Simulation summary

Q: What does PBEsol+U give for Ag3AuF12 [#2]?
A: The highest polar LO phonon frequency is 639 cm-1.

Task: estimate the r2SCAN+U and HSE06 result for CaNi2O4 [#13].
Answer: highest polar LO phonon frequency 686 cm-1

Q: What does r2SCAN give for Mg2SnGeP4 [#82]?
A: The highest polar LO phonon frequency is 404 cm-1.

Q: What does r2SCAN+U and HSE06 give for Sr3MnTi2O9 [P-3m1]?
A: The highest polar LO phonon frequency is 836 cm-1.

Task: estimate the r2SCAN result for PdV2O6 [#15].
Answer: highest polar LO phonon frequency 986 cm-1

Q: What does r2SCAN+U and HSE06 give for LiCo2P3O10 [P21/m]?
A: The highest polar LO phonon frequency is 1267 cm-1.

Q: What does r2SCAN+U give for Y2CoRhO6 [#14]?
A: The highest polar LO phonon frequency is 666 cm-1.